Calculated properties

1. BaCaAu4Bi2 (space group R-3m, rhombohedral): r²SCAN+rVV10 ratio of absorption cross-section to particle volume for a small sphere suspended in water at wavelengths of 400 to 700 nm 23 μm²/μm³, ratio of absorption cross-section to particle volume for a small sphere suspended in water at wavelengths of 700 to 1350 nm 4.7 μm²/μm³
2. Nb4RhPt3 (space group C2/m, monoclinic): r2SCAN ρλ figure of merit along the worst transport axis 10.5 ×10⁻¹⁶ Ω m²
3. AgMg2InTe4 (space group I-42m, tetragonal), Mg-site Fe: r²SCAN+rVV10 with HSE06 band edges 0–0 transition energy for electron capture starting from charge state +1 1.51 eV, relaxation energy for electron capture in charge state +1 0.13 eV, PL peak position for radiative electron capture by the +1 charge state 1.38 eV, luminescence band width at room temperature for capture of an electron by the defect with charge +1 0.19 eV
4. wurtzite ZnS (space group P63mc), interstitial Zn: r²SCAN with HSE06 band edges (remark: further charges may be stable) transition level ε(2+/+) measured from the VBM 1.89 eV, transition level ε(2+/+) measured down from the CBM 1.54 eV, transition level ε(+/0) measured from the VBM 2.38 eV, transition level ε(+/0) measured down from the CBM 1.05 eV
5. Al2TeO6 (10-12) (space group P-31m, trigonal): r2SCAN (remark: may be polar) surface formation energy 1.9 J/m2
6. Tl5Se2I (space group I4/mcm, tetragonal): r²SCAN+rVV10 rms displacement of Tl along c at 298 K 0.170 Å, u_rms of Tl perpendicular to c at 298 K 0.173 Å, rms displacement of Se along c at 298 K 0.186 Å, u_rms of Se perpendicular to c at 298 K 0.138 Å, rms displacement of I along c at 298 K 0.149 Å, u_rms of I perpendicular to c at 298 K 0.167 Å
7. SrMg2Zn2 (100) (space group I4/mmm, tetragonal), thickness t = 11.0 Å: HSE06 DOS within ~0.2 eV of E_F 0.492 states/eV per atom
8. ZnFeO(PO4) (space group Cc): r²SCAN+U electron effective mass m_n* (density of states) 23 m_0, effective conduction band density of states (300 K) 2.8e+21 cm^-3, separation between the lowest conduction band and the next one of the same spin 0.00 eV, effective mass (holes) 2.0 m_0, hole density-of-states effective mass 4.7 m_0, 300 K effective density of valence-band states N_V 2.6e+20 cm^-3
9. α-Al2O3, Mg–vacancy defect pair (Mg_Al–V_Al): HSE06 (remark: Mg_Al–v_Al(+1) can rearrange into a lower defect; the host may rearrange around Mg_Al–v_Al(+1); Mg_Al–v_Al(0) can rearrange into a lower defect; Mg_Al–v_Al can rearrange into a lower defect) transition level ε(+/0) measured from the VBM 1.09 eV, transition level ε(+/0) measured down from the CBM 7.02 eV
10. TlGdZnS3 (space group Cmcm, orthorhombic): HSE06 computed direct band gap 3.16 eV, computed E_g (with SOC) 3.06 eV
11. Th3SeS2 (space group Immm, orthorhombic): r2SCAN modulus of rigidity 38 GPa, Young's modulus E 102 GPa
12. ZnTiAs2O6 (space group Cm, monoclinic): HSE06 computed band-gap energy 4.2 eV
13. Rh2TiS4 (space group C2/m, monoclinic): HSE06 computed direct band gap 0.89 eV
14. C16H13F6N5O (space group P1): r²SCAN+rVV10 electric field gradient (EFG) V_zz at oxygen nuclei -14.7 ×10²¹ V/m², EFG asymmetry parameter η at the O site 0.30, magnitude of e²qQ/h at the O site 9.10 MHz, maximum oxygen nuclear quadrupole resonance (NQR) frequency 2.68 MHz
15. YPdAg2 (space group I4/mmm): r2SCAN ε″ (interband, 0.5 eV) 22, ε″ (interband, 0.75 eV) 16, ε″ (interband, 1 eV) 13, ε″ (interband, 1.25 eV) 17, ε″ (interband, 1.5 eV) 21, ε″ (interband, 2 eV) 15
16. Cd(0001) (P6_3/mmc) on GeO2(10-11) (P3_121): r²SCAN+rVV10 shortest interfacial contact distance 2.20 Å